Computed values

At the r2SCAN meta-GGA level, PtNi$_3$Se$_6$ (R3, #146) shows a conventional cell volume (hexagonal axes) of 543.6 Å³, a number of atoms in the cell of 30 and a volume per atom of 18.12 Å³. At the PET-MAD-S 1.6 (machine-learned potential) level, Pd$_4$Cu$_3$InSn (Cm, #8) shows a conventional cell volume (18 atoms) of 269.3 Å³. At the r2SCAN meta-GGA level, FeSbTe (P2$_1$/c, #14) shows a conventional cell volume of 244.1 Å³ and a number of atoms in the cell of 12. According to r2SCAN+D4, AlSiTe$_3$ (P$\bar{3}$1m, #162) has a conventional cell volume (Z = 2) of 294.0 Å³.